r²SCAN with HSE06 band edges gives interstitial H in FePS in P21/c (in the growth that favours it most) a defect formation energy at the valence band maximum (q = +1) of 0.75 eV, a defect formation energy at the valence band maximum (q = 0) of 1.84 eV and a defect formation energy at the valence band maximum (q = -1) of 3.14 eV. r²SCAN+rVV10 with HSE06 band edges predicts that a La-on-Cu antisite in SnCuLa3Se7 in P6_3 (in the growth that favours it most) (remark: further charges may be stable) has a defect formation energy at the valence band maximum (q = +2) of 0.27 eV. r²SCAN+rVV10 with HSE06 band edges predicts that a vacancy on the Sb sublattice in Al4Sb3As in P-43m (in the growth that favours it most) (remark: further charges may be stable) has a defect formation energy at the valence band maximum (q = -3) of 7.02 eV. r²SCAN with HSE06 band edges predicts that Y vacancy in Y4Hf3O12 in P-1 (site 2i at 0.11 0.13 0.4, in the growth that favours it most) has a defect formation energy at the valence band maximum (q = +1) of 3.98 eV, a defect formation energy at the valence band maximum (q = 0) of 5.16 eV, a defect formation energy at the valence band maximum (q = -2) of 8.61 eV and a defect formation energy at the valence band maximum (q = -3) of 10.48 eV.